1. Lu2Se in P63/mmc: r2SCAN, with independent particles film k at 365 nm 1.19, refractive index n of the film at 365 nm 2.41
2. Ga2Te5 in I4/m: r2SCAN+rVV10 with the gap of HSE06, with independent particles film k at 365 nm 3.20, refractive index n of the film at 365 nm 3.16
3. VPtAl in P63/mmc: r2SCAN, with independent particles film k at 365 nm 2.39, refractive index n of the film at 365 nm 2.41
4. Ac5Ir2O12 in C2/m: r2SCAN with the gap of HSE06, with independent particles film k at 365 nm 0.43, refractive index n of the film at 365 nm 2.10